r2SCAN shifted to the HSE06 gap run on CaB2S3O13 (P21/m) finished: onset of direct absorption at 1 per μm = 9.05 eV, calculated onset above band gap = 0.47 eV, onset of direct absorption at 10 per μm = 9.29 eV, direct absorption at 589 nm = 0.00 per μm, efficiency of an ideal solar cell 0.5 μm thick by direct absorption = 0.0 %
r2SCAN shifted to the HSE06 gap+SOC run on gamma-bismuth triborate finished: onset of direct absorption at 1 per μm = 4.59 eV, calculated onset above band gap = 0.20 eV, onset of direct absorption at 10 per μm = 4.91 eV, direct absorption at 589 nm = 0.00 per μm, efficiency of an ideal solar cell 0.5 μm thick by direct absorption = 0.0 %
r2SCAN shifted to the HSE06 gap run on CsBe2ScF8 (R-3) finished: onset of direct absorption at 1 per μm = 8.55 eV, calculated onset above band gap = 0.01 eV, onset of direct absorption at 10 per μm = 9.57 eV, direct absorption at 589 nm = 0.00 per μm, efficiency of an ideal solar cell 0.5 μm thick by direct absorption = 0.0 %
r2SCAN+rVV10 shifted to the HSE06 gap run on C12H32CaO19 (C2) finished: onset of direct absorption at 1 per μm = 6.57 eV, calculated onset above band gap = 0.08 eV, onset of direct absorption at 10 per μm = 7.75 eV, direct absorption at 589 nm = 0.00 per μm, efficiency of an ideal solar cell 0.5 μm thick by direct absorption = 0.0 %
r2SCAN+rVV10 shifted to the HSE06 gap run on Rb2Li2ThSe4 (C2/m) finished: onset of direct absorption at 1 per μm = 3.23 eV, calculated onset above band gap = 0.29 eV, onset of direct absorption at 10 per μm = 3.69 eV, direct absorption at 589 nm = 0.00 per μm, efficiency of an ideal solar cell 0.5 μm thick by direct absorption = 2.8 %
r2SCAN+rVV10 shifted to the HSE06 gap run on CsPb2NpCl8 (P-1) finished: onset of direct absorption at 1 per μm = 3.01 eV, calculated onset above band gap = 0.15 eV, onset of direct absorption at 10 per μm = 5.63 eV, direct absorption at 589 nm = 0.00 per μm, efficiency of an ideal solar cell 0.5 μm thick by direct absorption = 4.2 %
r2SCAN+U shifted to the HSE06 gap run on Sr2Y4Cu2Fe2O13 (C2/c) finished: onset of direct absorption at 1 per μm = 3.01 eV, calculated onset above band gap = 0.08 eV, onset of direct absorption at 10 per μm = 3.28 eV, direct absorption at 589 nm = 0.00 per μm, efficiency of an ideal solar cell 0.5 μm thick by direct absorption = 4.3 %
r2SCAN shifted to the HSE06 gap run on LaMgReO6 (P312) finished: onset of direct absorption at 1 per μm = 3.70 eV, calculated onset above band gap = 0.29 eV, onset of direct absorption at 10 per μm = 3.95 eV, direct absorption at 589 nm = 0.00 per μm, efficiency of an ideal solar cell 0.5 μm thick by direct absorption = 0.6 %
r2SCAN+rVV10 shifted to the HSE06 gap run on C16H12N8Zn (C2/c) finished: onset of direct absorption at 1 per μm = 4.90 eV, calculated onset above band gap = 0.04 eV, onset of direct absorption at 10 per μm = 5.66 eV, direct absorption at 589 nm = 0.00 per μm, efficiency of an ideal solar cell 0.5 μm thick by direct absorption = 0.0 %
r2SCAN shifted to the HSE06 gap run on Ag2CuZnF6 (P21/c) finished: onset of direct absorption at 1 per μm = 3.69 eV, calculated onset above band gap = 0.00 eV, onset of direct absorption at 10 per μm = 5.76 eV, direct absorption at 589 nm = 0.00 per μm, efficiency of an ideal solar cell 0.5 μm thick by direct absorption = 0.5 %
r2SCAN shifted to the HSE06 gap run on LaMo2SbO9 (C2/c) finished: onset of direct absorption at 1 per μm = 4.43 eV, calculated onset above band gap = 0.11 eV, onset of direct absorption at 10 per μm = 4.64 eV, direct absorption at 589 nm = 0.00 per μm, efficiency of an ideal solar cell 0.5 μm thick by direct absorption = 0.0 %
r2SCAN shifted to the HSE06 gap run on MgAlON (Pca21) finished: onset of direct absorption at 1 per μm = 4.44 eV, calculated onset above band gap = 0.11 eV, onset of direct absorption at 10 per μm = 5.67 eV, direct absorption at 589 nm = 0.00 per μm, efficiency of an ideal solar cell 0.5 μm thick by direct absorption = 0.0 %